Computed values

compound  space group  method  result
Sr<sub>4</sub>PbO<sub>5</sub>  I4, tetragonal  r2SCAN meta-GGA  cell volume V 348.2 Å³; number of atoms in the cell 20
LiAlSnSe<sub>4</sub>  I-4, tetragonal  r2SCAN+rVV10  cell volume V 365.0 Å³; number of atoms in the cell 14
Lu<sub>5</sub>ScBi<sub>3</sub>Te<sub>3</sub>  Cm, monoclinic  DFT (PBEsol)  cell volume V (Z = 2) 654.4 Å³; volume per atom 27.27 Å³
calcite-type VBO<sub>3</sub>  -  PET-OMat-S (machine-learned potential)  cell volume V (hexagonal axes, Z = 6) 282.0 Å³
MgAg<sub>6</sub>Zn  P-6m2, hexagonal  r2SCAN meta-GGA  cell volume V 135.4 Å³; number of formula units Z 1
NaGa<sub>3</sub>O<sub>5</sub>  C2/m, monoclinic  r2SCAN meta-GGA  cell volume V (36 atoms) 378.0 Å³
cubic CaZrF<sub>6</sub>  -  TM  cell volume V (32 atoms) 625.3 Å³; volume per atom 19.54 Å³
CsV<sub>2</sub>O<sub>5</sub>  P4/n, tetragonal  r2SCAN+U  cell volume V (16 atoms) 304.0 Å³
Cd3ZnS3Se  Pmm2  DFT-LDA  cell volume V 184.1 Å³; number of formula units Z 1
LiBeCl<sub>3</sub>  C222, orthorhombic  r2SCAN0  cell volume V 416.6 Å³; number of atoms in the cell 20
AgAl  P6<sub>3</sub>/mmc, hexagonal  r2SCAN meta-GGA  cell volume V 65.93 Å³; number of atoms in the cell 4
GeO<sub>2</sub>  Pccn, orthorhombic  DFT (PBE)  cell volume V 401.3 Å³; number of formula units Z 8
Cs<sub>2</sub>S<sub>3</sub>  Cmc2<sub>1</sub>, orthorhombic  r2SCAN meta-GGA  cell volume V 703.0 Å³; number of atoms in the cell 20; volume per atom 35.15 Å³
NaMn<sub>2</sub>AsSe  P3m1, trigonal  r2SCAN meta-GGA  cell volume V 110.5 Å³; number of formula units Z 1
La<sub>3</sub>Sn<sub>4</sub>  Cmcm, orthorhombic  MACE-MPA-0 (machine-learned potential)  cell volume V (Z = 4) 869.3 Å³
Zr2V12GaPb11  P-6m2  DFT (PBE)  cell volume V (Z = 1) 502.1 Å³